Computed values

| Crystal | Symmetry | Theory | Result |
|---|---|---|---|
| monoclinic BiIn₂SbTe₆ | Cm | r2SCAN+D3(BJ) | cell volume V 654.6 Å³; number of atoms in the cell 20; volume per atom 32.73 Å³ |
| orthorhombic CaCdPCl | Pmm2 | DFT (PBE) | cell volume V (4 atoms) 97.28 Å³; volume per atom 24.32 Å³ |
| monoclinic SrPtP₂ | P2/m | DFT (PBEsol) | cell volume V 84.49 Å³; number of formula units Z 1 |
| hexagonal RbCuTe | P6₃/mmc | r2SCAN meta-GGA | cell volume V 185.8 Å³; number of formula units Z 2; volume per atom 30.96 Å³ |
| monoclinic Sn₂Nb₂O₇ | C2/c | r2SCAN+rVV10 | cell volume V (44 atoms) 609.0 Å³; volume per atom 13.84 Å³ |
| rhombohedral InAlO₃ | R3c | DFT (PBE) | cell volume V (hexagonal axes) 317.2 Å³; number of atoms in the cell 30 |
| tetragonal IrPdGe | P4/nmm | PET-OMAD-S (machine-learned potential) | cell volume V 92.23 Å³; number of formula units Z 2 |
| hexagonal YNi₃Si₂ | P6/mmm | r2SCAN meta-GGA | cell volume V (Z = 1) 82.33 Å³ |